PET-OMat-S (machine-learned potential) predicts that monoclinic NbVO₅ (space group Cm, no. 8) has a volume of the unit cell of 192.9 Å³, a number of formula units Z of 2 and a volume per atom of 13.78 Å³.
r²SCAN+rVV10 predicts that rhombohedral Bi₅Te₄Se₂Cl₂ (space group R3̄m, no. 166) has a volume of the unit cell (hexagonal axes, Z = 3) of 1266 Å³.
r2SCAN predicts that orthorhombic NaLiH₄O₂Cl₂ (space group Cmcm, no. 63) has a unit cell volume of 499.9 Å³ and a number of atoms in the cell of 40.
LDA predicts that HfTiGe2 (space group Amm2) has a volume of the unit cell (8 atoms) of 131.6 Å³ and a volume per atom of 16.45 Å³.
r2SCAN gives ZnMoTeO6 (space group P21212) a unit cell volume (Z = 2) of 238.0 Å³.
r2SCAN predicts that W2CuSn (space group P4/nmm) has a conventional cell volume (80 atoms) of 1371 Å³.
PBEsol gives InGa3Al2N6 (space group P3m1) a unit cell volume (12 atoms) of 140.6 Å³ and a volume per atom of 11.72 Å³.
RPBE+U predicts that HfZrTi2O8 (space group I-4m2) has a volume of the unit cell of 308.8 Å³ and a number of formula units Z of 2.
PBEsol predicts that monoclinic Mg₂TiO₄ (magnesium orthotitanate) (space group C2/m, no. 12) has a conventional cell volume (Z = 2) of 162.0 Å³.
HSE12 predicts that rhombohedral FrRuCl₆ (space group R3̄, no. 148) (remark: not the ground state) has a conventional cell volume (hexagonal axes, Z = 3) of 769.3 Å³ and a volume per atom of 32.05 Å³.
r2SCAN predicts that rhombohedral Na₂Au₃Sn (space group R3̄m, no. 166) has a conventional cell volume (hexagonal axes) of 384.7 Å³, a number of atoms in the cell of 18 and a volume per atom of 21.37 Å³.
MACE-MPA-0 (machine-learned potential) predicts that tetragonal In₄NSb₃ (space group P4̄m2, no. 115) has a unit cell volume (8 atoms) of 238.1 Å³ and a volume per atom of 29.77 Å³.
PET-OMat-S (machine-learned potential) predicts that orthorhombic TaTiSi₄ (space group Amm2, no. 38) has a volume of the unit cell of 176.3 Å³ and a number of atoms in the cell of 12.
PBEsol+D3(BJ) predicts that tetragonal Cd₂HgSeTe₂ (space group I4̄m2, no. 119) has a cell volume (12 atoms) of 371.1 Å³ and a volume per atom of 30.92 Å³.
PBE predicts that R8 germanium has a volume of the conventional unit cell (hexagonal axes) of 519.2 Å³, a number of atoms in the cell of 24 and a volume per atom of 21.63 Å³.
r²SCAN+U+rVV10 gives monoclinic Bi₂MnGaO₆ (space group Cm, no. 8) a volume of the unit cell (20 atoms) of 257.0 Å³ and a volume per atom of 12.85 Å³.
r²SCAN+rVV10 predicts that trigonal Ba₂ZrN₂ (space group P3̄m1, no. 164) has a cell volume of 109.2 Å³, a number of formula units Z of 1 and a volume per atom of 21.85 Å³.
r²SCAN+rVV10 predicts that orthorhombic CdZnSeS (space group Pna2₁, no. 33) has a unit cell volume of 376.6 Å³, a number of atoms in the cell of 16 and a volume per atom of 23.54 Å³.
MACE-MPA-0 (machine-learned potential) gives MgSiO3 (space group R3c) a unit-cell volume (hexagonal axes) of 259.5 Å³, a number of atoms in the cell of 30 and a volume per atom of 8.651 Å³.
r2SCAN gives orthorhombic Pb₄SSe₂Te (space group F222, no. 22) a cell volume V of 968.9 Å³ and a number of atoms in the cell of 32.
r2SCAN gives orthorhombic BaSrNiH₄ (space group Cmcm, no. 63) a unit cell volume of 441.0 Å³, a number of atoms in the cell of 28 and a volume per atom of 15.75 Å³.
SevenNet-0 (machine-learned potential) gives tetragonal Ru₂PtCoAl₂ (space group P4mm, no. 99) a volume of the conventional unit cell (Z = 1) of 80.87 Å³.
mBEEF gives CdHg2Se3 (space group Cmc21) a unit-cell volume of 709.0 Å³ and a number of atoms in the cell of 24.
PBEsol gives monoclinic CaP₃ (calcium triphosphide) (space group C2/m, no. 12) a volume of the conventional unit cell of 307.0 Å³ and a number of formula units Z of 4.
r2SCAN gives orthorhombic PdCu₄In (space group Cmmm, no. 65) a unit cell volume of 164.0 Å³ and a number of atoms in the cell of 12.
r²SCANh gives rhombohedral Sn₁₅TaTe₁₆ (space group R3m, no. 160) a cell volume V (hexagonal axes) of 3119 Å³, a number of atoms in the cell of 96 and a volume per atom of 32.49 Å³.
HSE06 predicts that tetragonal ZrTiAg₂Si₄ (space group P4mm, no. 99) has a unit-cell volume of 128.2 Å³, a number of formula units Z of 1 and a volume per atom of 16.03 Å³.
r²SCAN+U predicts that orthorhombic LuAlMoO₆ (space group Pna2₁, no. 33) has a cell volume of 385.2 Å³ and a number of atoms in the cell of 36.
r2SCAN predicts that La3Rh4Sn2 (space group C2/m) has a unit cell volume of 410.8 Å³ and a number of atoms in the cell of 18.
HSE06 predicts that orthorhombic In₂Al₂PSb₃ (space group Cmm2, no. 35) has a volume of the unit cell of 471.8 Å³ and a number of atoms in the cell of 16.
PBE predicts that orthorhombic Y₃Pt₄Al₇ (space group Immm, no. 71) has a cell volume of 520.8 Å³ and a number of atoms in the cell of 28.
r2SCAN gives orthorhombic Zr₃AlO (space group Cmcm, no. 63) a unit-cell volume of 344.9 Å³ and a number of formula units Z of 4.